DFT results

r²SCAN+rVV10 gives the Be–Sn exchange defect in Ag₂BeSnSe₄ (space group I-4, No. 82) (charge: 0) an energy cost of swapping two nearby atoms of 0.85 eV.

DFT (r2SCAN) predicts that the F–O exchange defect in Y(SeO₃)F (space group P2₁/m, No. 11) (charge: 0) has an energy cost of swapping two nearby atoms of 2.32 eV.